crystal; symmetry; method; result
monoclinic Pb6S5Te; P2/m, no. 10; r2SCAN; "cell volume V 335.4 Å³; number of formula units Z 1; volume per atom 27.95 Å³"
rock-salt GeC; Fm-3m; PBE; "cell volume V 84.73 Å³; number of formula units Z 4; volume per atom 10.59 Å³"
trigonal ordered Sn1.25Si0.75Pb; P3m1, no. 156; PBEsol; "unit cell volume (12 atoms) 391.0 Å³; volume per atom 32.58 Å³"
orthorhombic Co2Pd6Cu; Fmmm, no. 69; r2SCAN; "unit cell volume 500.8 Å³; number of atoms in the cell 36; volume per atom 13.91 Å³"
monoclinic Mg3Zn2CdO6; Pm, no. 6; PBEsol; "unit-cell volume 150.2 Å³; number of atoms in the cell 12"
tetragonal CoNiSi4; P4/mmm, no. 123; PBEsol; "unit cell volume (6 atoms) 75.89 Å³; volume per atom 12.65 Å³"
NaO; P63/mmc; PBEsol+D3(BJ); cell volume (8 atoms) 94.64 Å³
YPo; Fm-3m; PBEsol; "cell volume (8 atoms) 244.0 Å³; volume per atom 30.51 Å³"
CaMg5Bi4; P-3m1; PBEsol; volume of the unit cell (Z = 1) 284.9 Å³
tetragonal WCoIrRh; I-4m2, no. 119; PBEsol; "volume of the conventional unit cell 107.1 Å³; number of formula units Z 2; volume per atom 13.39 Å³"
orthorhombic LaPtSi2; Cmcm, no. 63; PBEsol; "conventional cell volume 307.1 Å³; number of atoms in the cell 16"
monoclinic NbPtS4; P2/m, no. 10; LDA; "unit cell volume 108.2 Å³; number of atoms in the cell 6"